Crystal	Symmetry	System	Functional	Remark	Result
RuBa<sub>3</sub>P<sub>3</sub>	P-1	-	DFT (r2SCAN)	-	density 5.19 g/cm³; energy above competing phases 91 meV/atom; cohesive energy 4.34 eV/atom; states at Fermi level 0.19 per eV per atom
SrAg<sub>4</sub>CS	P-6m2	-	HSEsol	-	calculated band gap 0.0 eV
NbPdBa<sub>2</sub>O<sub>6</sub>	Fm-3m	-	DFT (r2SCAN)	-	mean Bader basin volume (Ba) 21.4 Å³; mean Bader basin volume (Pd) 12.0 Å³; mean Bader basin volume (Nb) 8.8 Å³; mean Bader basin volume (O) 12.3 Å³
amorphous Al64Si29Mg7 oxide	-	-	r2SCAN+rVV10	a learned potential made the glass	electronic dielectric constant 2.64; static dielectric constant 7.75
Cu<sub>8</sub>Ag	C2/m	-	DFT (r2SCAN)	-	density of states within about 0.4 eV of the Fermi level 0.283 states/eV per atom
Ba4RhAsBrCl	P2/m	-	DFT-LDA	-	calculated smallest direct gap 0.949 eV
C<sub>16</sub>H<sub>32</sub>O<sub>4</sub>	P-1	-	r2SCAN+rVV10	-	elastic constant (C45) 0.3 GPa; elastic constant (C46) 0.3 GPa; elastic constant (C56) 0.4 GPa
AuNa<sub>2</sub>Sb	Cmcm	sodium vacancy, in the growth that favours it most	r2SCAN+rVV10 with HSE06 band edges	-	formation energy with Fermi level at valence band top (charge 0) 1.16 eV; formation energy with Fermi level at valence band top (charge -1) 1.17 eV